## In4AsP3 (P-43m), (100) surface
r2SCAN results
surface formation energy: 0.9 J m-2

## orthorhombic Sr₂InTiS₅ (Cmc2₁)
r2SCAN results
electron effective mass along the a axis: 13 m_0
electron effective mass along [010]: 36 m_0

## orthorhombic MgZnAl₄O₈ (Amm2)
HSE06+BSE results
ground-state direct-exciton binding energy: 0.918 eV
first bright exciton energy EX: 5.318 eV
power reflection coefficient at 589 nm: 8.250 %
index of refraction at 589 nm: 1.806

## monoclinic Ag₂HgSnSe₃S (Cm), Se-site vacancy (VSe), 2a site, fractional coordinates 0.65, 0, 0.22, growth limit where the defect forms most readily
r2SCAN+rVV10 with HSE06 band edges results
remark: further charges may be stable
E_form at the VBM (q = +2): 0.99 eV
E_form at the VBM (q = 0): 1.39 eV

## hexagonal RhSn (P6/mmm)
r2SCAN results
Fermi-level DOS projected onto Rh 4d orbitals (per eV per Rh atom): 0.24
Fermi-level DOS projected onto Sn 5s orbitals (per eV per Sn atom): 0.026
Fermi-level DOS projected onto Sn 5p orbitals (per eV per Sn atom): 0.25

## orthorhombic calcium metatantalate (CaTa₂O₆) (Pnma)
r2SCAN results
minimum tantalum–oxygen bond distance d_min: 1.90 Å
minimum calcium–oxygen bond distance d_min: 2.41 Å

## orthorhombic Ga₅As₄Sb (Imm2)
PBEsol results
lowest optical-branch frequency at the BZ center (negative for an imaginary mode): 52.22 cm^-1

## cubic Y₂ZnS₄ (Fd3̄m), p-type conduction
r2SCAN + SOC results
remark: The undoped crystal's own electrons and holes change the coefficient by 10 μV/K or more up to 10¹⁸ per cm³ at 900 K, and the second set's often at heavier doping and lower temperature too. Those values hang on the gap, and on giving electrons and holes the same relaxation time. r2SCAN usually makes a gap too narrow. HSE06 gives these bands a gap of 1.61 eV
thermopower at 600 K for a doping level of 1e+18 cm⁻³: 675 μV/K
thermopower at 600 K for a doping level of 1e+19 cm⁻³: 477 μV/K
thermopower at 600 K for a doping level of 1e+20 cm⁻³: 285 μV/K
thermopower at 600 K for a doping level of 1e+21 cm⁻³: 121 μV/K

## orthorhombic CrSiAsO (Pmc2₁)
r2SCAN results
average vibrational frequency of the chromium atoms: 219 cm^-1
average vibrational frequency of the silicon atoms: 344 cm^-1
average vibrational frequency of the arsenic atoms: 172 cm^-1
average vibrational frequency of the oxygen atoms: 467 cm^-1

## Ba7H12At2 (P-6)
r2SCAN results
minimum barium–hydrogen bond distance d_min: 2.56 Å
minimum hydrogen–astatine bond distance d_min: 3.56 Å

## triclinic LiMn₂GeO₆ (P1)
HSE06 results
computed E_gap: 2.0 eV

## hexagonal BABF (BaAl(BO₃)F₂) (P6̄2c), Ba-site vacancy (VBa), at the defect's most favorable μ limit
r2SCAN with HSE06 band edges results
midgap formation energy: 0.51 eV

## Al (111) in contact with NaCl (110)
r2SCAN+rVV10 results
interfacial distance: 2.90 Å

## Zn3BN3 (P63/mmc)
DD-r2SCANH with spin-orbit coupling results
DD-r²SCANH Eg(min. direct) − Eg(fundamental): 0.00 eV

## Ca(OH)2 on GeS
HSE06 with r2SCAN's spin-orbit shift results
computed band gap of GeS: 2.38 eV
computed band gap of Ca(OH)₂: 5.13 eV

## orthorhombic BaSi₂O₂N₂ (Pbcn), p-type conduction
r2SCAN + SOC results
(PF/τ)_max (300 K): 5.1 ×10¹⁰ W/(m K² s)
(PF/τ)_max (600 K): 14 ×10¹⁰ W/(m K² s)
(PF/τ)_max (900 K): 21 ×10¹⁰ W/(m K² s)

## orthorhombic Nb₃SiC (Cmcm)
PET-MAD-S 1.6 (machine-learned potential) results
remark: without LO-TO splitting
highest Γ-point phonon frequency: 685 cm^-1

## monoclinic BaEuSiS₄ (P2₁/m)
r2SCAN+rVV10 results
effective electron mass in the c direction: 0.58 m_0
electron effective mass along [010]: 0.86 m_0
effective mass of electrons normal to the (100) plane: 1.7 m_0

## Ti2Cu2GeSiAs2 (P-4m2)
r2SCAN results
optical reflectivity R at 450 nm: 50 %
optical reflectivity R at 550 nm: 49 %
optical reflectivity R at 633 nm: 48 %
optical reflectivity R at 650 nm: 49 %

## fresnoite-type Rb₂V₃O₈, T/K = 300
r2SCAN+U results
lattice thermal conductivity along the a axis: 1.3 W m-1 K-1
LTC along the b-axis: 1.3 W m-1 K-1
lattice thermal conductivity along the c axis: 0.42 W m-1 K-1

## tetragonal MgIn₄Sn₄ (I4/mmm)
r2SCAN results
formation enthalpy: 0.1 eV per atom

## PtS2Cl2 (C2/m)
vdW-DF3-opt2 results
isotropic shear modulus μ (Hill approximation): 23.11 GPa
E_Hill: 58.09 GPa
ν_VRH: 0.257

## triclinic PbGe₅₁ (P1), (001) surface plane
r2SCAN results
remark: may be polar
surface formation energy: 1.0 J m-2

## hexagonal MoRu₃ (P6̄m2), T/K = 600
r2SCAN results
remark: metallic, and in good metals electrons carry most of the heat; by r2SCAN, their part is 41 W/(m K) at 300 K; the lattice part leaves out scattering by electrons, so may be too high
lattice thermal conductivity along the a axis: 13 W m-1 K-1
LTC along the b-axis: 13 W m-1 K-1
lattice thermal conductivity along the c axis: 8.5 W m-1 K-1